{"compound": "gallium chromium sulfide (GaCrS3)", "space_group": "C2/c", "method": "r2SCAN meta-GGA", "vib. entropy (50 K) [J/(mol K)]": 8.5, "vib. entropy (100 K) [J/(mol K)]": 34.0, "vib. entropy (200 K) [J/(mol K)]": 87.0, "vib. entropy (298 K) [J/(mol K)]": 128.0, "vib. entropy (600 K) [J/(mol K)]": 209.0, "vib. entropy (1000 K) [J/(mol K)]": 271.5}
{"compound": "a-Cu55Fe21Al19P5", "method": "r2SCAN meta-GGA", "remark": "a learned potential made the glass; some cells are partly ordered", "lattice vibrational entropy at 300 K [k_B per atom]": 3.76, "vibrational zero-point energy [meV per atom]": 35.6}
{"compound": "MgMnCu4 intermetallic", "space_group": "F-43m", "method": "r2SCAN meta-GGA", "energy above the hull (EAH) [meV per atom]": 26, "atomization energy per atom [eV per atom]": 3.49, "density of states at the Fermi level [per eV per atom]": 0.44, "bare linear specific-heat coefficient γb [mJ/(mol K²)]": 6.18, "ρ [g/cm^3]": 6.83}
{"compound": "ScZrFe4 intermetallic", "space_group": "F-43m", "method": "r²SCAN, harmonic", "ratio of upper to lower edge energy of the lowest-energy phonon gap with the r2SCAN meta-GGA (taken as 1 if gapless)": 1, "r2SCAN ZPE [meV per atom]": 38.4, "vibrational entropy S_vib at 298 K (r2SCAN) [J/(mol K)]": 162.6}
{"compound": "SnAg2BaSe2S2", "space_group": "C2", "method": "r²SCAN+rVV10", "vib. entropy (50 K) [J/(mol K)]": 68.0, "vib. entropy (100 K) [J/(mol K)]": 150.4, "vib. entropy (200 K) [J/(mol K)]": 264.8, "vib. entropy (298 K) [J/(mol K)]": 338.4, "vib. entropy (600 K) [J/(mol K)]": 474.4, "vib. entropy (1000 K) [J/(mol K)]": 575.2}
{"compound": "RhIr3Al4 intermetallic", "space_group": "I4/mmm", "method": "r2SCAN meta-GGA", "energy above the hull (EAH) [meV per atom]": 2, "atomization energy per atom [eV per atom]": 6.22, "density of states at the Fermi level [per eV per atom]": 0.27, "bare linear specific-heat coefficient γb [mJ/(mol K²)]": 5.12, "ρ [g/cm^3]": 12.23, "formation enthalpy with spin-orbit coupling [eV per atom]": -1.049}
{"compound": "silver bismuth fluoride (Ag3BiF8)", "space_group": "P2", "method": "r2SCAN meta-GGA", "energy above the hull (EAH) [meV per atom]": 123, "atomization energy per atom [eV per atom]": 3.10, "density of states at the Fermi level [per eV per atom]": 0.06, "bare linear specific-heat coefficient γb [mJ/(mol K²)]": 1.6, "ρ [g/cm^3]": 5.11, "formation enthalpy with spin-orbit coupling [eV per atom]": -1.564}
{"compound": "SnInSbSe", "space_group": "R3m", "method": "r²SCAN+rVV10", "constant-volume heat capacity at 50 K [J/(mol K)]": 50.4, "constant-volume heat capacity at 100 K [J/(mol K)]": 80.4, "constant-volume heat capacity at 200 K [J/(mol K)]": 94.0, "constant-volume heat capacity at 298 K [J/(mol K)]": 97.2, "constant-volume heat capacity at 600 K [J/(mol K)]": 99.2, "constant-volume heat capacity at 1000 K [J/(mol K)]": 99.6}
{"compound": "HfCuAg", "space_group": "P4/nmm", "method": "r2SCAN meta-GGA", "energy above the hull (EAH) [meV per atom]": 101, "atomization energy per atom [eV per atom]": 4.40, "density of states at the Fermi level [per eV per atom]": 0.33, "bare linear specific-heat coefficient γb [mJ/(mol K²)]": 2.37, "ρ [g/cm^3]": 11.6, "formation enthalpy with spin-orbit coupling [eV per atom]": -0.031}
{"compound": "ordered Ga0.5Al0.5As", "space_group": "P21/m", "method": "r2SCAN meta-GGA", "directionally averaged linear coefficient of thermal expansion (CTE) at 300 K [×10⁻⁶ K⁻¹]": 5.976, "Grüneisen parameter at 300 K": 0.756, "heat capacity at 300 K under constant pressure [J/(mol K)]": 45.56, "standard entropy at 298.15 K [J/(mol K)]": 59.70}
{"compound": "AuAgTeS3", "space_group": "P21/m", "method": "r2SCAN meta-GGA", "energy above the hull (EAH) [meV per atom]": 18, "atomization energy per atom [eV per atom]": 2.98, "density of states at the Fermi level [per eV per atom]": 0.012, "bare linear specific-heat coefficient γb [mJ/(mol K²)]": 0.18, "ρ [g/cm^3]": 6.26, "formation enthalpy with spin-orbit coupling [eV per atom]": -0.081}
{"compound": "Sr4AuZn3 intermetallic", "space_group": "Pmm2", "method": "r2SCAN meta-GGA", "energy above the hull (EAH) [meV per atom]": 5, "atomization energy per atom [eV per atom]": 2.24, "density of states at the Fermi level [per eV per atom]": 0.75, "bare linear specific-heat coefficient γb [mJ/(mol K²)]": 14.08, "ρ [g/cm^3]": 5.00, "formation enthalpy with spin-orbit coupling [eV per atom]": -0.363}
{"compound": "ZnSnP2", "space_group": "P-4m2", "method": "r2SCAN meta-GGA", "vib. entropy (50 K) [J/(mol K)]": 12.4, "vib. entropy (100 K) [J/(mol K)]": 37.6, "vib. entropy (200 K) [J/(mol K)]": 82.8, "vib. entropy (298 K) [J/(mol K)]": 116.4, "vib. entropy (600 K) [J/(mol K)]": 182.4, "vib. entropy (1000 K) [J/(mol K)]": 232.4, "expt.": "ZnSnP2 (I-42d): standard entropy 138.6 J/(mol K)"}
{"compound": "chromium arsenide (Cr2As)", "space_group": "P4/nmm", "method": "r2SCAN meta-GGA", "constant-volume heat capacity at 50 K [J/(mol K)]": 18.6, "constant-volume heat capacity at 100 K [J/(mol K)]": 46.8, "constant-volume heat capacity at 200 K [J/(mol K)]": 65.7, "constant-volume heat capacity at 298 K [J/(mol K)]": 70.5, "constant-volume heat capacity at 600 K [J/(mol K)]": 73.8, "constant-volume heat capacity at 1000 K [J/(mol K)]": 74.4}
{"compound": "scandium tantalum boride (Sc5Ta2B12)", "space_group": "Immm", "method": "r²SCAN, harmonic, at constant volume", "r²SCAN-calculated harmonic lattice heat capacity Cv at 298 K [J/(mol K)]": 312}
{"compound": "wurtzite AlP", "space_group": "P63mc", "method": "r2SCAN meta-GGA", "vib. entropy (50 K) [J/(mol K)]": 1.8, "vib. entropy (100 K) [J/(mol K)]": 8.8, "vib. entropy (200 K) [J/(mol K)]": 25.8, "vib. entropy (298 K) [J/(mol K)]": 40.8, "vib. entropy (600 K) [J/(mol K)]": 72.0, "vib. entropy (1000 K) [J/(mol K)]": 96.8, "expt.": "AlP (zincblende, F-43m): standard entropy 47.3 J/(mol K) (298.15 K)"}
{"compound": "NbBS", "space_group": "P-3m1", "method": "r²SCAN+rVV10", "energy above the hull (EAH) [meV per atom]": 18, "atomization energy per atom [eV per atom]": 6.44, "density of states at the Fermi level [per eV per atom]": 0.20, "bare linear specific-heat coefficient γb [mJ/(mol K²)]": 1.41, "ρ [g/cm^3]": 5.33}
{"compound": "scandium manganese ruthenium silicide (Sc2MnRu5Si2)", "space_group": "P4/mbm", "method": "r2SCAN meta-GGA", "energy above the hull (EAH) [meV per atom]": 30, "atomization energy per atom [eV per atom]": 5.82, "density of states at the Fermi level [per eV per atom]": 0.63, "bare linear specific-heat coefficient γb [mJ/(mol K²)]": 14.9, "ρ [g/cm^3]": 7.93}
{"compound": "CrSnO4B", "space_group": "Pnma", "method": "r²SCAN+U", "vib. entropy (50 K) [J/(mol K)]": 7.0, "vib. entropy (100 K) [J/(mol K)]": 26.6, "vib. entropy (200 K) [J/(mol K)]": 72.1, "vib. entropy (298 K) [J/(mol K)]": 112.7, "vib. entropy (600 K) [J/(mol K)]": 207.9, "vib. entropy (1000 K) [J/(mol K)]": 289.1}
{"compound": "SrAlGeH", "space_group": "P3m1", "method": "r2SCAN meta-GGA", "constant-volume heat capacity at 50 K [J/(mol K)]": 23.2, "constant-volume heat capacity at 100 K [J/(mol K)]": 46.0, "constant-volume heat capacity at 200 K [J/(mol K)]": 65.2, "constant-volume heat capacity at 298 K [J/(mol K)]": 74.4, "constant-volume heat capacity at 600 K [J/(mol K)]": 89.2, "constant-volume heat capacity at 1000 K [J/(mol K)]": 95.2}
{"compound": "NiCu2Zn intermetallic", "space_group": "P4/mmm", "method": "PET-OMAD-S (machine-learned potential)", "lowest ω_opt(Γ) (< 0 if imaginary) [cm-1]": 167.2, "directionally averaged linear coefficient of thermal expansion (CTE) at 300 K [×10⁻⁶ K⁻¹]": 14.43, "Grüneisen parameter at 300 K": 2.011, "heat capacity at 300 K under constant pressure [J/(mol K)]": 96.08, "standard entropy at 298.15 K [J/(mol K)]": 123.36}
{"compound": "strontium platinum oxide (SrPt3O6)", "space_group": "Cmmm", "method": "DFT (PBEsol)", "lowest ω_opt(Γ) (< 0 if imaginary) [cm-1]": 102.2, "directionally averaged linear coefficient of thermal expansion (CTE) at 300 K [×10⁻⁶ K⁻¹]": 5.372, "Grüneisen parameter at 300 K": 1.210, "heat capacity at 300 K under constant pressure [J/(mol K)]": 191.1, "standard entropy at 298.15 K [J/(mol K)]": 198.6}
{"compound": "HfNi7 intermetallic", "space_group": "P-6m2", "system": "+1.2% shear deformation between [1-100] and [0001]", "method": "PBEsol+DMFT", "electronic specific heat coefficient [mJ/(mol K²)]": 60.632}
{"compound": "palladium nickel phosphide (PdNiP)", "space_group": "P4/nmm", "system": "(100) surface plane, 7.1 Å thin film", "method": "PBEsol+DMFT", "electronic specific heat coefficient [mJ/(mol K²)]": 4.056}
{"compound": "VFePt2", "space_group": "Pmmn", "method": "r2SCAN meta-GGA", "energy above the hull (EAH) [meV per atom]": 0.0, "atomization energy per atom [eV per atom]": 5.72, "density of states at the Fermi level [per eV per atom]": 0.45, "bare linear specific-heat coefficient γb [mJ/(mol K²)]": 4.24, "ρ [g/cm^3]": 14.68, "formation enthalpy with spin-orbit coupling [eV per atom]": -0.539}
{"compound": "PrPt5", "space_group": "P6/mmm", "method": "r2SCAN meta-GGA", "remark": "4f levels left out", "energy above the hull (EAH) [meV per atom]": 0.0, "density of states at the Fermi level [per eV per atom]": 0.66, "bare linear specific-heat coefficient γb [mJ/(mol K²)]": 9.36, "ρ [g/cm^3]": 16.68, "formation enthalpy with spin-orbit coupling [eV per atom]": -0.746}
{"compound": "Ru2PtMn", "space_group": "Pmmm", "method": "PBEsol+DMFT", "electronic specific heat coefficient [mJ/(mol K²)]": 20.828}
{"compound": "filled Re3B-type V3PN", "method": "r2SCAN meta-GGA", "constant-volume heat capacity at 50 K [J/(mol K)]": 10.5, "constant-volume heat capacity at 100 K [J/(mol K)]": 40.5, "constant-volume heat capacity at 200 K [J/(mol K)]": 81.5, "constant-volume heat capacity at 298 K [J/(mol K)]": 100.5, "constant-volume heat capacity at 600 K [J/(mol K)]": 117.5, "constant-volume heat capacity at 1000 K [J/(mol K)]": 122.0}
{"compound": "RbK2CeF8", "space_group": "I-4m2", "method": "r2SCAN meta-GGA", "energy above the hull (EAH) [meV per atom]": 63, "atomization energy per atom [eV per atom]": 4.30, "density of states at the Fermi level [per eV per atom]": 0.60, "bare linear specific-heat coefficient γb [mJ/(mol K²)]": 16.9, "ρ [g/cm^3]": 3.44}
{"compound": "antiperovskite PbLa3C", "method": "r²SCAN, quasi-harmonic to first order, at constant pressure, with the electrons' part, if any", "r2SCAN-calculated heat capacity Cp at 300 K [J/(mol K)]": 122.5}
{"compound": "MnCu4Sn intermetallic", "space_group": "F-43m", "method": "r²SCAN, quasi-harmonic to first order, at constant pressure, with the electrons' part, if any", "r2SCAN-calculated heat capacity Cp at 300 K [J/(mol K)]": 148.2}
{"compound": "Nb4GeC2", "space_group": "Cmcm", "method": "r2SCAN meta-GGA", "energy above the hull (EAH) [meV per atom]": 52, "atomization energy per atom [eV per atom]": 7.01, "density of states at the Fermi level [per eV per atom]": 0.37, "bare linear specific-heat coefficient γb [mJ/(mol K²)]": 6.16, "ρ [g/cm^3]": 7.98}